Simulation summary

Calculations on Cu3Zn2Al (space group Cmmm) with r²SCAN yield a r2SCAN product λ⟨ω²⟩ of EPC constant and mean square phonon frequency of 101 meV² and a r2SCAN logarithmically averaged phonon energy ħω_log of 13.7 meV.